Computed values

cubic Ba2PdPoO6 (No. 225) was studied in DFT-r2SCAN, where its distance to the next valence band equals 1.17 eV.
Within DFT-r2SCAN, hexagonal GdPt2Sn (No. 194) is found to have a mean Bader charge (Gd) of 1.71 e, a mean Bader charge (Pt) of -1.16 e and a mean Bader charge (Sn) of 0.62 e.
Within r²SCAN+rVV10, Mg(0001) on a Mo3Ga(100) substrate is found to have a work of separation of 2.43 J/m², a shortest distance across of 2.63 Å and a contact potential of -0.349 eV.
Within r²SCAN+rVV10, tetragonal Cs4U(SCN)8 (No. 85) is found to have a site moments (U) of 1.71 μB.
hexagonal SrFe6Ge6 (No. 191) was studied in DFT-r2SCAN, where its mean interband ε2 from 800 to 2500 nm equals 38.
Within r²SCAN+U, KCr3O8 (C2/m) is found to have a bulk modulus of 34 GPa.
Mg2ZnN2 (P63/mmc) was studied in evGW0 from r²SCAN, where its least direct gap by evGW0 equals 1.80 eV.
Within r²SCAN+rVV10, rhombohedral Na2TbInCl6 (No. 146) is found to have a nearest neighbours (Tb–Cl) of 2.65 Å, a nearest neighbours (Na–Cl) of 2.72 Å and a nearest neighbours (In–Cl) of 3.03 Å.
Within r²SCAN+rVV10, orthorhombic C6H8BrN (No. 62) is found to have a hole mass (along a) of 24 m_e and a hole mass (along b) of 34 m_e.
monoclinic Ba2InSnAs (No. 11) was studied in DFT-r2SCAN, where its density equals 5.468 g/cm³, its mean distance to the nearest neighbour equals 3.021 Å, its lattice constant b equals 4.933 Å, its β of the conventional cell equals 93.44 ° and its mean distance from the In site to its first shell of neighbours equals 2.719 Å.
Within DFT-r2SCAN, MnNbPdSe4 (Cm) is found to have a states at the Fermi level of 0.47 per eV per atom.
Within DFT-r2SCAN, Sr2Pd4AsP3 (P-4m2) is found to have a shear modulus of 36.7 GPa, a Young's modulus of 98.7 GPa, a Poisson ratio of 0.35, a density of 6.87 g/cm³, a hydrostatic bulk modulus of 106 GPa and a universal anisotropy index of 0.13.
hexagonal Pd3In2 (No. 194) was studied in DFT-r2SCAN, where its states at the Fermi level equals 0.26 per eV per atom.
Within r²SCAN+rVV10, cubic CdS(110) on a ScAlN2(010) [wurtzite (10-10)] substrate is found to have a work of separation of 1.46 J/m², a shortest distance across of 2.16 Å and an interface dipole of 1.87 eV.
rhombohedral NiGe(BO3)2 (No. 148) was studied in r²SCAN+U (on a learned potential's structures, which DFT didn't relax again where its forces were small, with any size correction from that potential's own relaxations), where its migration barrier for O by vacancies in all three directions equals 1.34 eV.
trigonal La4S2Br3 (No. 164) was studied in r²SCAN+rVV10, where its nearest neighbours (La–S) equals 2.87 Å and its nearest neighbours (La–Br) equals 3.07 Å.